Computed values

r²SCAN gives Hf3Co6Al2 [Im-3m] a spontaneous magnetization of 0.35 T and a spin polarization of the density of states at the Fermi level of -52 %.